Calculated properties

r2SCAN predicts that FrF₅ in C2/c has a V/N of 18.4 Å3/atom.